Computed values

Q: What does PBEsol give for Zr₃GeSn₂ [P3m1, no. 156]?
A: The heat of formation is -0.15 eV/atom.

Q: What does r²SCAN with HSE06 band edges give for Cl on S's site in NaBS2 [R-3c] (site 18e at 0.24 0 0.25) (remark: further charges may be stable)?
A: The zero-phonon line (ZPL) for hole capture at q = 0 is 2.29 eV, the reorganisation energy λ for hole capture by a centre of charge 0 is 0.83 eV, the mean phonon energy of the q → q + 1 hole-capture transition with q = 0 is 57 meV, the lower bound on the Huang–Rhys factor S for hole capture in charge state 0 is 14.5, the classical NMP hole-capture barrier (initial charge state 0) is 0.63 eV and the emission peak energy for radiative hole capture in charge state 0 is 1.45 eV.

Task: estimate the r²SCAN+rVV10 result for CaN₂F₂ [C2/m, no. 12].
Answer: E above hull 123 meV per atom, energy of cohesion 5.18 eV/atom and D_calc 2.12 g/cc

Task: estimate the r²SCAN+rVV10 result for Na3PaNp2Se6 [C2/m].
Answer: average net Bader charge per Na atom 0.86 e, average net Bader charge per Pa atom 1.98 e, average net Bader charge per Np atom 1.71 e and average net Bader charge per Se atom -1.33 e

Q: What does MS-PBEl give for Mg₂InCuAl₃Ge₂ [Amm2, no. 38]?
A: The N(E) within ~0.4 eV of E_F is 0.316 states/eV per atom.

Task: estimate the r²SCAN-L result for GaCl₃ [C2/m, no. 12].
Answer: unit-cell parameter a 12.156 Å, length of lattice vector b 6.836 Å, unit-cell edge length c 7.089 Å and beta 126.12 °

Q: What does r²SCAN give for Zr₃Ni₂PdAl₃ [P6̄2m, no. 189]?
A: The ħω_p (intraband, unscreened) is 2.79 eV, the unscreened plasma energy (minimum over polarisation directions) is 1.20 eV, the lowest plasmon excitation energy is 16.15 eV, the solar absorptance of an opaque sample is 43 %, the luminous transmittance T_lum for a 10 nm thin film is 16 % and the hyperbolic bandwidth is 0.23 eV.

Task: estimate the r²SCAN result for Tl₂HfSi₂O₇ [P2₁/m, no. 11].
Answer: average net Bader charge per Tl atom 0.79 e, average net Bader charge per Hf atom 2.82 e, average net Bader charge per Si atom 3.32 e and average net Bader charge per O atom -1.58 e

Q: What does r²SCAN give for ScPd₂AgGa₂ [P3̄m1, no. 164]?
A: The average net Bader charge per Sc atom is 1.63 e, the average net Bader charge per Pd atom is -0.90 e, the average net Bader charge per Ag atom is -0.19 e and the average net Bader charge per Ga atom is 0.18 e.

Task: estimate the r²SCAN result for Ti4N3 [R-3m] (remark: without LO-TO splitting).
Answer: ω_max(Γ) 607 cm-1

Q: What does r²SCAN+SOC give for SrMgAgZn [R3m, no. 160]?
A: The N(E) within ~0.2 eV of E_F is 0.529 states/eV per atom and the average v_F is 6.566 10⁵ m/s.

Q: What does r²SCAN give for Ba4Bi3CuO12 [Im-3m]?
A: The copper site moment is 0.46 μB.

Task: estimate the r²SCAN result for CrPd₅Cu₄ [P4/mmm, no. 123] (remark: metallic, and in good metals electrons carry most of the heat).
Answer: B/G ratio 3.53, longitudinal elastic wave velocity (v_l) 4.73 km/s, transverse speed of sound 2.14 km/s, mean sound velocity v_m 2.42 km/s, Debye characteristic temperature 302 K and minimum lattice thermal conductivity κ_min 0.88 W/(m K)

Task: estimate the r²SCAN+SOC result for electrons in As₂SO₆ [P2₁2₁2, no. 18].
Answer: S at carrier concentration 1e+18 cm⁻³ and T = 600 K -760 μV/K, S at carrier concentration 1e+19 cm⁻³ and T = 600 K -562 μV/K, S at carrier concentration 1e+20 cm⁻³ and T = 600 K -366 μV/K and S at carrier concentration 1e+21 cm⁻³ and T = 600 K -185 μV/K

Q: What does r²SCAN+rVV10 give for Pd(111) on La2O3(0001) (A-type sesquioxide structure) (remark: this method failed a lab check: a work of adhesion's change between two substrates)?
A: The W_sep is 1.26 J m-2, the effective work of adhesion min(W_sep, 2γ_metal) is 1.26 J m-2 and the contact angle θ is 110 °.

Q: What does r²SCAN+rVV10 give for Fm-3m K2O(111) on I4/mmm BaO2(001)?
A: The W_sep is 0.35 J m-2, the closest atomic contact across the interface is 2.57 Å and the interface dipole Δ is -0.16 eV.

Q: What does r²SCAN+U shifted to the HSE06 gap give for RaMnOsO₆ [C2, no. 5]?
A: The calculated absorption edge offset above E_g is 0.01 eV, the E_onset (direct absorption, α = 10/μm) is 1.59 eV and the maximum theoretical PV efficiency for a 0.5-micrometer-thick absorber (direct absorption only) is 29.1 %.

Task: estimate the r²SCAN result for the Fe₂Ni₅(511̄) surface [C2/c, no. 15].
Answer: surface formation energy 2.28 J m-2

Q: What does r²SCAN give for CoPdSb4 [P2/m]?
A: The average volume per atom is 22.0 Å^3/atom.

Q: What does HSE06 give for InGaSe₃ [Cc, no. 9]?
A: The D_calc is 4.990 g/cc, the average nearest-neighbour interatomic distance is 2.424 Å, the unit-cell parameter a is 6.930 Å, the length of lattice vector b is 12.30 Å, the unit-cell edge length c is 6.833 Å and the β (conventional cell) is 105.6 °.

Task: estimate the HSE06+SOC result for Sc₂Rh₅GeB₂ [P4/mbm, no. 127].
Answer: Seebeck tensor component S_aa at room temperature without doping -5 μV/K, Seebeck tensor component S_aa at 600 K without doping -9 μV/K, Seebeck tensor component S_aa at 900 K without doping -13 μV/K, undoped c-axis Seebeck coefficient at room temperature -13 μV/K, undoped c-axis Seebeck coefficient at 600 K -24 μV/K and undoped c-axis Seebeck coefficient at 900 K -32 μV/K

Task: estimate the HSE06 result for Ru₂Ir₂Co [Immm, no. 71] (remark: doubtful).
Answer: heat of formation 0.03 eV/atom

Q: What does DD-RSH-CAM give for O_{S} in rock salt MgS [Fm3̄m, no. 225] (remark: further charges may be stable)?
A: The (0/2+) defect level above the top of the valence band is 0.64 eV, the (0/2+) defect level below the bottom of the conduction band is 3.82 eV, the (2−/0) defect level above the top of the valence band is 4.40 eV and the (2−/0) defect level below the bottom of the conduction band is 0.05 eV.

Q: What does r²SCAN+rVV10 give for C₁₁H₁₆O₈ [P2₁, no. 4]?
A: The valence-band separation E_v1 − E_v2 is 0.07 eV.

Q: What does r²SCAN give for BaSc₂F₈ [C2, no. 5]?
A: The magnitude of e²qQ/h at the Sc site is 9.57 MHz and the highest ν_NQR(Sc) is 1.90 MHz.

Task: estimate the r²SCAN+SOC result for SnP₂Se₃S₃ [R3, no. 146] (remark: The undoped crystal's own electrons and holes change the coefficient by 10 μV/K or more up to 10¹⁸ per cm³ at 900 K, and the second set's often at heavier doping and lower temperature too. Those values hang on the gap, and on giving electrons and holes the same relaxation time. r2SCAN usually makes a gap too narrow. HSE06 gives these bands a gap of 1.51 eV).
Answer: intrinsic Seebeck coefficient at 600 K -251 μV/K and intrinsic Seebeck coefficient at 900 K -118 μV/K

Q: What does r²SCAN+rVV10 give for C4H2KN3O [P21/c]?
A: The ω_max is 3626 cm-1, the ⟨ω_ph⟩ is 831 cm-1, the equivalent Debye temperature for the first phonon frequency moment is 1595 K, the widest phononic band gap is 1048 cm-1, the zero-point energy correction is 154.6 meV per atom and the specific heat at constant volume at 298 K is 1.02 J g⁻¹ K⁻¹.

Q: What does r²SCAN give for α-Na₂PtO₃ (T = 600 K)?
A: The upper cut-off frequency enclosing 50% of the integrated spectral thermal conductivity κ(ω) is 85 cm-1 and the upper cut-off frequency enclosing 90% of the integrated spectral thermal conductivity κ(ω) is 159 cm-1.

Q: What does r²SCAN give for CaPt₅As₂ [Immm, no. 71]?
A: The magnitude of e²qQ/h at the As site is 82.1 MHz and the highest ν_NQR(As) is 41.2 MHz.

Q: What does r²SCAN with HSE06 band edges give for Luᵢ in fergusonite LuTaO₄ [C2/c, no. 15]?
A: The (2+/3+) defect level above the top of the valence band is 3.80 eV, the (2+/3+) defect level below the bottom of the conduction band is 1.92 eV, the (+/2+) defect level above the top of the valence band is 4.14 eV, the (+/2+) defect level below the bottom of the conduction band is 1.58 eV, the (0/+) defect level above the top of the valence band is 4.72 eV and the (0/+) defect level below the bottom of the conduction band is 1.00 eV.

Q: What does r²SCAN+rVV10 give for NaAg₅Br₈ [I4̄, no. 82]?
A: The Ag 4d electron count per atom (filled states) is 9.8, the occupied Ag 4d band centre relative to E_F is -2.87 eV, the Br 4p electron count per atom (filled states) is 5.5 and the occupied Br 4p band centre relative to E_F is -2.48 eV.

Task: estimate the r²SCAN result for RbF₂ [I4/mmm, no. 139].
Answer: magnetic moment 0.00 μB/atom